Computed values

Within PET-OMAD-S (machine-learned potential), GaPSi (R3m, no. 160) is found to have an entropy (298.15 K) of 73.47 J/(mol K).
Within PBEsol+DMFT, RhSnTa4 (I422, no. 97) is found to have a coefficient of the T-linear term in the electronic heat capacity of 13.080 mJ/(mol K²).
Within DFT-r2SCAN, MoNb5Ru2 (I4/mmm, no. 139) is found to have a ΔE_hull of 3 meV/atom, a cohesive energy of the solid of 6.56 eV atom⁻¹, a total DOS at the Fermi energy of 0.56 per eV per atom, an unenhanced Sommerfeld coefficient γ of 10.48 mJ/(mol K²) and a crystallographic density Dx of 9.63 g/cm3.
Ru2SiZr (Fm-3m, no. 225) was studied in DFT-r2SCAN, where its CV,m at 50 K equals 14.0 J/(mol K), its CV,m at 100 K equals 49.6 J/(mol K), its CV,m at 200 K equals 81.6 J/(mol K), its CV,m at 298 K equals 90.8 J/(mol K), its CV,m at 600 K equals 97.6 J/(mol K) and its CV,m at 1000 K equals 98.8 J/(mol K).
Within DFT-r2SCAN, AgBa4O (Cmcm, no. 63) is found to have a ΔE_hull of 32 meV/atom, a cohesive energy of the solid of 3.30 eV atom⁻¹, a total DOS at the Fermi energy of 0.72 per eV per atom, an unenhanced Sommerfeld coefficient γ of 10.20 mJ/(mol K²) and a crystallographic density Dx of 4.14 g/cm3.
Within DFT-r2SCAN, Ga2Sr5Zn (I4/mcm, no. 140) is found to have a ΔE_hull of 17 meV/atom, a cohesive energy of the solid of 2.31 eV atom⁻¹, a total DOS at the Fermi energy of 0.52 per eV per atom, an unenhanced Sommerfeld coefficient γ of 9.84 mJ/(mol K²) and a crystallographic density Dx of 3.72 g/cm3.
GeMg2N4Si (Pc, no. 7) was studied in a learned potential, harmonic, on a structure that the potential relaxed and DFT didn't, where its upper-to-lower edge frequency ratio of the lowest phonon band gap (machine-learning potential, 1 if no gap) equals 1.03, its ZPE (MLIP) equals 92.2 meV/atom and its MLIP vibrational entropy S_vib at 298 K equals 97.6 J/(mol K).
Within DFT-r2SCAN, Cr2TiW (Fm-3m, no. 225) is found to have a ΔE_hull of 125 meV/atom, a cohesive energy of the solid of 4.81 eV atom⁻¹, a total DOS at the Fermi energy of 0.87 per eV per atom, an unenhanced Sommerfeld coefficient γ of 8.16 mJ/(mol K²), a crystallographic density Dx of 10.03 g/cm3 and a formation energy E_f calculated with spin–orbit coupling (SOC) of 0.105 eV atom⁻¹.
Within PBEsol+DMFT, a (110) thin film of Al2CoFe (about 8 Å thick, with Ir for the outermost Co) is found to have a coefficient of the T-linear term in the electronic heat capacity of 25.240 mJ/(mol K²).
1T-CrTe2 (P-3m1) was studied in r2SCAN+rVV10, where its ΔE_hull equals 18 meV/atom, its cohesive energy of the solid equals 3.28 eV atom⁻¹, its total DOS at the Fermi energy equals 0.43 per eV per atom, its unenhanced Sommerfeld coefficient γ equals 3.03 mJ/(mol K²), its crystallographic density Dx equals 6.54 g/cm3 and its formation energy E_f calculated with spin–orbit coupling (SOC) equals -0.367 eV atom⁻¹.
Within PBEsol+DMFT, Cu3Ti2 (I4/mmm, no. 139) is found to have a coefficient of the T-linear term in the electronic heat capacity of 18.810 mJ/(mol K²).
Within DFT-r2SCAN, InNi5Zn4 (P4/mmm, no. 123) is found to have a ΔE_hull of 42 meV/atom, a cohesive energy of the solid of 3.36 eV atom⁻¹, a total DOS at the Fermi energy of 0.55 per eV per atom, an unenhanced Sommerfeld coefficient γ of 13.1 mJ/(mol K²) and a crystallographic density Dx of 9.06 g/cm3.
Within DFT-r2SCAN, Cu5Mg6Pt (Cmmm, no. 65) is found to have a ΔE_hull of 75 meV/atom, a cohesive energy of the solid of 3.16 eV atom⁻¹, a total DOS at the Fermi energy of 0.30 per eV per atom, an unenhanced Sommerfeld coefficient γ of 8.4 mJ/(mol K²), a crystallographic density Dx of 5.98 g/cm3 and a formation energy E_f calculated with spin–orbit coupling (SOC) of -0.206 eV atom⁻¹.
Within DFT-r2SCAN, Co2MnNiTe6 (R3, no. 146) is found to have a ΔE_hull of 110 meV/atom, a cohesive energy of the solid of 3.26 eV atom⁻¹, a total DOS at the Fermi energy of 0.37 per eV per atom, an unenhanced Sommerfeld coefficient γ of 8.8 mJ/(mol K²), a crystallographic density Dx of 7.41 g/cm3 and a formation energy E_f calculated with spin–orbit coupling (SOC) of -0.159 eV atom⁻¹.
In the lab, O2Zr (P42/nmc) shows a linear thermal expansion coefficient of 8.4 10⁻⁶/K (TZP ceramic), a linear thermal expansion coefficient of 10 10⁻⁶/K (tetragonal, ceramic, yttria-stabilised (Y-TZP)), a linear thermal expansion coefficient of 11.4 10⁻⁶/K (tetragonal, along c, yttria-stabilised) and a heat capacity of 51.6 J/(mol K) (tetragonal, ceramic, 298 K). O2Zr (P4_2/nmc, no. 137) was studied in PET-OMAD-S (machine-learned potential), where its minimum optical phonon frequency ω_min at the Γ point (imaginary modes negative) equals 119.5 cm⁻¹, its direction-averaged CLTE at 300 K equals 10.38 ppm/K, its CTE perpendicular to c at 300 K equals 8.654 ppm/K, its linear thermal expansion coefficient parallel to the c axis at 300 K equals 13.82 ppm/K, its Grüneisen coefficient at a temperature of 300 K equals 1.932 and its Cp (300 K) equals 58.29 J/(mol K).
Cu4In2TiV (P4/mmm, no. 123) was studied in DFT-r2SCAN, where its ΔE_hull equals 55 meV/atom, its cohesive energy of the solid equals 3.76 eV atom⁻¹, its total DOS at the Fermi energy equals 0.46 per eV per atom, its unenhanced Sommerfeld coefficient γ equals 8.64 mJ/(mol K²) and its crystallographic density Dx equals 8.14 g/cm3.
BiRhZr (F-43m, no. 216) was studied in DFT-r2SCAN, where its phonon contribution to the entropy (T = 50 K) equals 11.4 J/(mol K), its phonon contribution to the entropy (T = 100 K) equals 37.8 J/(mol K), its phonon contribution to the entropy (T = 200 K) equals 80.4 J/(mol K), its phonon contribution to the entropy (T = 298 K) equals 108.3 J/(mol K), its phonon contribution to the entropy (T = 600 K) equals 159.3 J/(mol K) and its phonon contribution to the entropy (T = 1000 K) equals 197.1 J/(mol K).
Se2Th (Pnma, no. 62) was studied in r2SCAN+rVV10, where its CV,m at 50 K equals 31.5 J/(mol K), its CV,m at 100 K equals 56.7 J/(mol K), its CV,m at 200 K equals 69.3 J/(mol K), its CV,m at 298 K equals 72.3 J/(mol K), its CV,m at 600 K equals 74.1 J/(mol K) and its CV,m at 1000 K equals 74.7 J/(mol K).
Within a learned potential, harmonic, at constant volume, on a structure that the potential relaxed and DFT didn't, BaS5SnSr3 (P1, no. 1) is found to have a constant-volume heat capacity CV at 298 K (MLIP, harmonic approximation) of 237 J/(mol K).
AlCrFe (I4mm, no. 107) was studied in DFT-r2SCAN, where its ΔE_hull equals 185 meV/atom, its cohesive energy of the solid equals 3.93 eV atom⁻¹, its total DOS at the Fermi energy equals 0.67 per eV per atom, its unenhanced Sommerfeld coefficient γ equals 4.74 mJ/(mol K²) and its crystallographic density Dx equals 5.91 g/cm3.
Within DFT-r2SCAN, Sc4SiTe2S (P2/m) is found to have a ΔE_hull of 20 meV/atom, a cohesive energy of the solid of 4.95 eV atom⁻¹, a total DOS at the Fermi energy of 0.43 per eV per atom, an unenhanced Sommerfeld coefficient γ of 8.16 mJ/(mol K²), a crystallographic density Dx of 4.63 g/cm3 and a formation energy E_f calculated with spin–orbit coupling (SOC) of -1.414 eV atom⁻¹.
CuO4Se (Pnma, no. 62) was studied in DFT-r2SCAN, where its phonon contribution to the entropy (T = 50 K) equals 9.6 J/(mol K), its phonon contribution to the entropy (T = 100 K) equals 33.6 J/(mol K), its phonon contribution to the entropy (T = 200 K) equals 82.2 J/(mol K), its phonon contribution to the entropy (T = 298 K) equals 121.8 J/(mol K), its phonon contribution to the entropy (T = 600 K) equals 208.8 J/(mol K) and its phonon contribution to the entropy (T = 1000 K) equals 280.8 J/(mol K).
AuMoZr2 (Fm-3m, no. 225) was studied in PBEsol+DMFT, where its coefficient of the T-linear term in the electronic heat capacity equals 8.052 mJ/(mol K²).
Mo2GeB (P63/mmc) was studied in DFT-r2SCAN, where its ΔE_hull equals 98 meV/atom, its cohesive energy of the solid equals 5.57 eV atom⁻¹, its total DOS at the Fermi energy equals 0.43 per eV per atom, its unenhanced Sommerfeld coefficient γ equals 4.04 mJ/(mol K²) and its crystallographic density Dx equals 8.44 g/cm3.